First-principles data

Within DFT-PBEsol, ZrSc3N4 (Pm-3m) is found to have a conventional cell volume (8 atoms) of 90.50 Å³.
BiAsSb2S6 (Cm) was studied in r2SCAN+D3(BJ), where its cell volume V (Z = 2) equals 497.7 Å³ and its volume per atom equals 24.88 Å³.
orthorhombic ordered Sn<sub>0.25</sub>Si<sub>0.75</sub> (Pmmn, No. 59) was studied in OFR2, where its unit cell volume equals 184.9 Å³ and its number of atoms in the cell equals 8.
L12-ordered Fe<sub>3</sub>Pd was studied in DFT (r2SCAN), where its cell volume V (4 atoms) equals 52.12 Å³ and its volume per atom equals 13.03 Å³.